DFT results

KZnGaCl₄ (#11); r2SCAN+rVV10; hole effective mass at 5° from the normal to the ab plane 1.4 m0; b-axis hole mass m_h,b 1.7 m0; hole band mass in a direction inclined at 5° to [100] 3.8 m0
Li2Tl2NpS4 (C2/m); DFT (r2SCAN); conduction-band density-of-states effective mass 5.3 m0; effective conduction band density of states (300 K) 3e+20 cm⁻³; CB1–CB2 separation within the CBM spin channel 0.03 eV; spin splitting between the conduction band edges 0.81 eV; m_h* 3.6 m0; hole DOS effective mass 5.3 m0
MoBi₂S (#12); r2SCAN+rVV10; number of electrons in occupied 3p states per S atom 4.3; occupied S 3p band centre relative to E_F -4.63 eV
Nb₄CrMn₂Be₆ (#166); DFT (r2SCAN); E_f -0.1 eV per atom
ordered AgTe₀.₅S₁.₅ (#9), H in an interstitial position; r2SCAN with HSE06 band edges (remark: further charges may be stable); zero-phonon line for hole capture in charge state -1 1.34 eV; relaxation energy E_rel (hole capture, initial charge -1) 0.34 eV; mean phonon energy E_ph for capture of a hole by the -1 charge state 23 meV; classical activation energy for non-radiative capture of a hole by the defect with charge -1 0.75 eV; vertical emission energy for radiative hole capture by the -1 state 1.01 eV; PL FWHM (300 K, hole capture, initial charge -1) 0.32 eV
Cd₃In₂Se₆ (#156); r2SCAN+rVV10; density 5.64 g/cc; formation energy ΔE_cp relative to the most competing phases 71 meV atom⁻¹; cohesive energy of the solid 2.96 eV per atom; electronic DOS g(E_F) 0.03 per eV per atom
beta-WSi₂; hybrid DFT (HSE06); calculated minimum direct energy gap 1.14 eV
CuFeSi₂N₄ (#7); r2SCAN+rVV10; E_f -0.7 eV per atom
CaPt5As (P4/mmm); DFT (r2SCAN); magnitude of the As quadrupole coupling constant 29.3 MHz; max. NQR freq. (As) 14.6 MHz
Cu(001) in contact with scheelite-structured PbWO₄(001); r2SCAN+rVV10; film–substrate separation 1.65 angstrom
PtCu₃ (#139); DFT (r2SCAN); number of electrons in occupied 5d states per Pt atom 9.3; occupied Pt 5d band centre relative to E_F -3.20 eV; number of electrons in occupied 3d states per Cu atom 9.8; occupied Cu 3d band centre relative to E_F -2.62 eV
Cu₂BeGeS₄ (#121); r2SCAN shifted to the HSE06 gap; refractive index in the long-wavelength limit 2.65; electronic contribution to the dielectric constant 7.03; optical constant n at 589 nm 2.95; birefringence in the long-wavelength limit 0.127; birefringence (λ = 589 nm) 0.241; direct absorption onset at α = 1 μm⁻¹ 1.66 eV
wurtzite BeO (#186), B–vacancy defect pair (B_Be–Va_Be); DFT (r2SCAN); metastable (−1/−2) charge transition level above the VBM 8.12 eV; metastable (−2/−3) charge transition level above the VBM 6.95 eV; metastable (−3/−4) charge transition level above the VBM 8.64 eV
PbZrO₃ (#148), uniaxial strain ∥ [0001]: +1.5%; GLLB-SC; calculated E_g^dir 5.834 eV
Y₂CuB₄O₁₀ (#14), at a temperature of 300 K; DFT (r2SCAN); upper cut-off frequency enclosing 50% of the integrated spectral thermal conductivity κ(ω) for 100 nm grains 104 cm⁻¹; upper cut-off frequency enclosing 90% of the integrated spectral thermal conductivity κ(ω) for 100 nm grains 419 cm⁻¹
In4As3S (I-42m); DFT (r2SCAN); resistivity ρ at 300 K 46 μΩ-cm
Cs3MoF6 (I4/mmm); r2SCAN+U; average volume per atom 23 Å^3/atom
MgZnSn₂As₄ (#82), at a temperature of 300 K; r2SCAN+rVV10; a-axis lattice thermal conductivity of a single 100 nm grain 5.0 W m⁻¹ K⁻¹; b-axis lattice thermal conductivity of a single 100 nm grain 5.0 W m⁻¹ K⁻¹; intragranular κ_lat along the c axis (grain size 100 nm) 4.7 W m⁻¹ K⁻¹
Hf₄MnN₂ (#63); DFT (r2SCAN); intermediate principal plasma energy normalized to the largest 0.43; solar absorptance α_s (flat surface) 48 %; visible light transmittance of a film 10 nm thick 27 %; −ε_1/ε_2 at 633 nm 0.00; reflectance R at λ = 633 nm 52 %; polarised reflectance contrast ΔR at 633 nm 6 points
Sr₃Mn₂Sn₇ (#65); DFT (r2SCAN); average QTAIM charge of Sr 1.37 e; average QTAIM charge of Mn 0.25 e; average QTAIM charge of Sn -0.66 e
InPd₄BiSb₂ (#44); hybrid DFT (HSE06); E_f -0.6 eV per atom
Gd₈AgGa₇O₂₄ (#2), (011̄) surface; DFT (r2SCAN); γ_surf 1.3 J m-2
Ca₂Cu₄AlGe₃ (#115); DFT (r2SCAN); (ρλ)_max (worst transport axis) 15.0 ×10⁻¹⁶ Ω m²
SrHfTe3 (Pnma); r2SCAN+rVV10; average QTAIM charge of Sr 1.49 e; average QTAIM charge of Hf 1.85 e; average QTAIM charge of Te -1.12 e